Simulation summary

When Cs2LiInCl6 in P-3m1 is calculated with PET-OMat-S (machine-learned potential), the volume of the conventional unit cell is 309.5 Å³ and the number of formula units Z is 1.

When Fe2Hf3Si4 in C2/m is calculated with PET-OMat-S (machine-learned potential), the volume of the conventional unit cell (Z = 2) is 271.9 Å³.

We ran hybrid DFT (HSE06) on wolframite-type manganese molybdate in P2/c and found that its volume of the conventional unit cell (12 atoms) is 137.4 Å³.

We ran DFT (r2SCAN) on KSbO3-type La3Ir3O11 and found that its volume of the conventional unit cell is 858.2 Å³ and its number of formula units Z is 4.